Simulation summary

Ca3MgF8 in Pm-3m by DFT (PBE) → unit cell volume (Z = 1) 156.7 Å³
B4P3Sb in Amm2 by DFT-LDA → unit cell volume 203.8 Å³, number of formula units Z 2
TaAu3 in Pmmn by PET-OMat-S (machine-learned potential) → unit cell volume 141.4 Å³, number of formula units Z 2
Cd2SnSe4 in I-4 by DFT (r2SCAN) → unit cell volume 406.0 Å³, number of formula units Z 2
Er2CuGa in P4/mmm by DFT (r2SCAN) → unit cell volume 83.44 Å³, number of atoms in the cell 4
AlRu7 in Fm-3m by DFT (r2SCAN) → unit cell volume (Z = 4) 436.5 Å³
GaAl3N2As2 in Cm by MACE-MPA-0 (machine-learned potential) (remark: doubtful: it relaxed to a cell whose proportions differ from the given one's by over 8%) → unit cell volume 254.9 Å³, number of formula units Z 2
Sr8AuN4 in R-3m by PET-OMAD-S (machine-learned potential) → unit cell volume (hexagonal axes, 39 atoms) 1083 Å³, volume per atom 27.78 Å³
CoNi2Si6 in Immm by SevenNet-l3i5 (machine-learned potential) → unit cell volume 235.2 Å³, number of formula units Z 2, volume per atom 13.07 Å³
AlSbO4 in I41md by r2SCAN+rVV10 → unit cell volume (24 atoms) 243.6 Å³, volume per atom 10.15 Å³
Nb9B2C7 in Cmmm by DFT (r2SCAN) → unit cell volume (Z = 2) 408.6 Å³
chalcopyrite MgGeP2 by r2SCAN+SOC → unit cell volume (Z = 4) 352.9 Å³, volume per atom 22.05 Å³
TlHf2TiS6 in P-62m by DFT (r2SCAN) → unit cell volume (20 atoms) 486.6 Å³
cubic boracite Mg3B7O13Cl by DFT (r2SCAN) → unit cell volume (Z = 8) 1749 Å³
TlCu2InSe4 in I-42m by DFT (r2SCAN) → unit cell volume 402.6 Å³, number of atoms in the cell 16, volume per atom 25.16 Å³
KSr3AlTiRu2O12 in Fd-3m by DFT (r2SCAN) → unit cell volume (Z = 16) 3728 Å³
L12 TaRh3 in Pm-3m by DFT (PBE) → unit cell volume (Z = 1) 58.96 Å³
SrGeSe2 in Pmc2_1 by DFT (r2SCAN) → unit cell volume (8 atoms) 211.3 Å³
KCuSnTe3 in P2_1/m by r2SCAN+rVV10 → unit cell volume (Z = 2) 380.0 Å³
Zn4GaAsS4 in I-4 by DFT (r2SCAN) → unit cell volume (Z = 2) 407.4 Å³, volume per atom 20.37 Å³
ZrTi2O6 in C222 by rigid-ion Morse (force field) → unit cell volume (18 atoms) 392.1 Å³
Zr3Si in I-4 by DFT (r2SCAN) → unit cell volume (32 atoms) 662.7 Å³
beta-Ti by vdW-DF2 → unit cell volume (2 atoms) 35.54 Å³
TiPt3Al2 in P-3m1 by EAM (force field) → unit cell volume 96.16 Å³, number of formula units Z 1, volume per atom 16.03 Å³
PbLi4P2 in Cmmm by r2SCAN+D3(BJ) → unit cell volume (Z = 2) 243.9 Å³, volume per atom 17.42 Å³
ZrTi2N4 in C2/m by DFT (r2SCAN) → unit cell volume 291.2 Å³, number of formula units Z 4, volume per atom 10.40 Å³
orthorhombic HfMo2O8 by SevenNet-0+D3(BJ) (machine-learned potential) → unit cell volume (22 atoms) 401.3 Å³
WPtPd2Si4 in Pm by PET-OMat-S (machine-learned potential) → unit cell volume (Z = 1) 121.1 Å³, volume per atom 15.14 Å³
Sc2Fe3Si in P63/mmc by DFT (r2SCAN) → unit cell volume 173.9 Å³, number of formula units Z 2
Pb4CdS5 in I4 by DFT (PBEsol) → unit cell volume 491.8 Å³, number of formula units Z 2
YCu2Ga3 in C2/m by DFT (r2SCAN) → unit cell volume (Z = 6) 596.2 Å³, volume per atom 16.56 Å³
Se in C2/m by PBE+D3(BJ) → unit cell volume (6 atoms) 132.4 Å³